Simulation summary

Compound, Symmetry, Case, Theory, Remark, Result
lead manganese tungstate, Fm-3m, -, r2SCAN+U, -, E_form -1.84 eV/atom
Co3 Ga2 Mg1, P4/mmm, -, DFT-r2SCAN, "metallic, and in good metals electrons carry most of the heat", Pugh's ratio B/G 1.28; v_l 5.44 km s⁻¹; transverse speed of sound 3.36 km s⁻¹; average sound velocity 3.71 km s⁻¹; θ_D 476 K; minimum lattice thermal conductivity 1.3 W/m·K
ScAuZnAl, F-43m, "(110) surface, 11.4 Å film", optB88-vdW, doubtful: it includes the strain energy of another functional's geometry, surface energy per unit area 1.13 J/m2
Ge1 Sr2 Te4, P2_1/m, -, r2SCAN+rVV10, -, mean atoms-in-molecules (AIM) basin volume for Sr 21.1 Å3; mean atoms-in-molecules (AIM) basin volume for Ge 19.0 Å3; mean atoms-in-molecules (AIM) basin volume for Te 45.5 Å3